When K2SbB3O8 in P21/c is calculated with DFT-r2SCAN, the F_vib(50 K) is 97 meV/atom, the F_vib(100 K) is 96 meV/atom, the F_vib(200 K) is 88 meV/atom, the F_vib(298 K) is 74 meV/atom, the F_vib(600 K) is 1 meV/atom and the F_vib(1000 K) is -146 meV/atom.

When free carriers (electrons) in Cu2O (red copper oxide) in Imma, No. 74 is calculated with HSE06 with spin–orbit coupling, the peak thermoelectric power factor per relaxation time at 600 K for a thermopower magnitude of 100 μV/K or more is 5.6 ×10¹⁰ W/(m K² s) and the peak thermoelectric power factor per relaxation time at 900 K for a thermopower magnitude of 100 μV/K or more is 12 ×10¹⁰ W/(m K² s).

When Ca2PdH4 in I4/mmm is calculated with RPA@r2SCAN, the heat of formation is -0.6 eV atom⁻¹.

When Li(XeF2)3(AsF6) in P2_1, No. 4 is calculated with r2SCAN+rVV10, the elastic stiffness C46 is -1.1 GPa.

We ran r2SCAN with spin–orbit coupling on CrVWO6 in P-31c, No. 163 and found that its Cr orbital moment for magnetization along the c axis is -0.019 μB, its V orbital moment for magnetization along the c axis is -0.040 μB, its W orbital moment for magnetization along the c axis is -0.012 μB, its orbital moment μ_L of Cr with magnetisation parallel to [1 −1 0] is -0.023 μB and its orbital moment μ_L of V with magnetisation parallel to [1 −1 0] is -0.039 μB.

We ran r2SCAN+rVV10 on Rb4NaNp3S8 in R-3m, No. 166 and found that its band center ε_3p − E_F of occupied S states is -2.67 eV.

We ran r2SCAN+rVV10 on Fr2LiBiBr6 in Fm-3m and found that its E_hull is 0.0 meV/atom, its density is 5.50 g/cm3 and its E_form (SOC) is -1.498 eV atom⁻¹.

When La2PdAg in P2_1/m, No. 11 is calculated with DFT-r2SCAN, the shear modulus μ is 11.0 GPa, the Young's modulus E is 31.1 GPa, the Poisson's ratio (μ) is 0.41, the density is 7.48 g/cm3, the bulk modulus −V(∂P/∂V) is 57.5 GPa and the universal anisotropy index A^U is 1.3.

We ran r2SCAN with spin–orbit coupling on Ga(IO3)3 (gallium(III) iodate) in P6_3, No. 173 and found that its valence-band spin splitting is 2 meV, its CB spin splitting is 8 meV and its spin-splitting strength α in the conduction band is 0.17 eV Å.

When Ca3AlP3 in P-1, No. 2 is calculated with r2SCAN+rVV10, the energy offset between the first and second valence bands is 0.12 eV.

We ran DFT-r2SCAN on a (22-43) slab of C40 niobium digermanide and found that its surface energy per unit area is 1.6 J m-2.

When CaY2Zn6 in P6/mmm, No. 191 is calculated with DFT-r2SCAN, the 3d-projected local density of states at the Fermi level per eV per calcium atom is 0.58, the 4d-projected local density of states at the Fermi level per eV per yttrium atom is 1.22 and the 3d-projected local density of states at the Fermi level per eV per zinc atom is 0.009.

We ran DFT-r2SCAN on Ti5WC5 in C2/m, No. 12 and found that its mean net atomic charge of Ti from Bader analysis is 1.53 e, its mean net atomic charge of W from Bader analysis is 1.78 e and its mean net atomic charge of C from Bader analysis is -1.89 e.

When Ga2Ti2O7 in P21/c is calculated with r2SCANh (remark: without LO-TO splitting), the highest optical phonon frequency at Γ is 1030 cm-1.

We ran the study of a defect (r2SCAN, along one configuration coordinate) on Cu on Ga's site in β-Ga2Se3 in Cc and found that its defect emission linewidth (FWHM) at T = 300 K is 0.23 eV and its defect Huang-Rhys factor S is 6.0.

When Ca3Rh2 in R-3 is calculated with DFT-r2SCAN, the color coordinate L* is 75, the a* (CIELAB colour) is 0.00, the CIELAB yellow-blue coordinate b* is 2 and the metric chroma C*_ab is 2.